First-principles data

When F10K4Pu in I4/m is calculated with r2SCAN, the unit cell volume (30 atoms) is 520.2 Å³ and the volume per atom is 17.34 Å³.

We ran r2SCAN on HfSe6TiZr in P3m1 and found that its unit cell volume (9 atoms) is 193.3 Å³.

When hexagonal Cl3La in P63/m is calculated with PET-OMat-S+D3(BJ) (machine-learned potential), the unit cell volume is 208.4 Å³ and the number of atoms in the cell is 8.

When alpha-quartz GeO2 in P3121 is calculated with MACE-MPA-0 (machine-learned potential), the unit cell volume is 129.3 Å³, the number of formula units Z is 3 and the volume per atom is 14.37 Å³.

When hexagonal diamond Si in P63/mmc is calculated with Tersoff (force field), the unit cell volume (4 atoms) is 80.14 Å³.

We ran PBEsol on AlN2Sc in P3m1 and found that its unit cell volume is 48.97 Å³ and its number of formula units Z is 1.

When Sc5Al3N8 in P3m1 is calculated with r2SCAN, the unit cell volume (16 atoms) is 194.9 Å³.

When Sn3S2Se in C2/c is calculated with SevenNet-0 (machine-learned potential), the unit cell volume is 628.0 Å³, the number of formula units Z is 4 and the volume per atom is 26.17 Å³.

We ran CAM-B3LYP on C3Zn2 in C2/m (remark: doubtful) and found that its unit cell volume (10 atoms) is 118.1 Å³.

When Fe3Ga2InIr3Ti3 in Imm2 is calculated with PBEsol, the unit cell volume is 324.5 Å³ and the number of formula units Z is 2.

When Ti3TaGa2N2 in P3m1 is calculated with HSE06, the unit cell volume (Z = 1) is 103.9 Å³.

When Sc2InAl3N6 in Pm is calculated with r2SCAN, the unit cell volume is 120.5 Å³ and the number of atoms in the cell is 12.